Simulation summary

Compound; Symmetry; Case; Theory; Remark; DOS within ~0.2 eV of EF [states/eV per atom]
Hf3ZrN4; Pmm2; -; DFT-HSE06; -; 0.183
Ga2Ni2Sr; -; (101)-cut slab, ~12 Å thick, indexed on the ordered crystal's axes, outermost Ga replaced by In; MS-PBEl; doubtful; 0.536
ScZr3Ga2; P-4m2; -; DFT-HSE06; -; 0.550
rhombohedral SbSe2; R-3m; -; DFT-r2SCAN; -; 0.617